Calculated properties

rhombohedral NaCuF6 in No. 148 by r²SCAN → magnetic moment 0.0 Bohr magnetons per atom